DFT results

Task: estimate the derived from perturbation theory for the dielectric response (r²SCAN) result for CuAuH2S2 (Cmme).
Answer: birefringence within the layers 0.372